Q: What does SevenNet-0 (machine-learned potential) give for AlGaIn2O6 [Cm]?
A: The volume of the conventional unit cell (20 atoms) is 246.5 Å³.

Task: estimate the GGA-PBEsol result for PtNi2Ga [I-4m2].
Answer: cell volume (Z = 2) 98.66 Å³ and volume per atom 12.33 Å³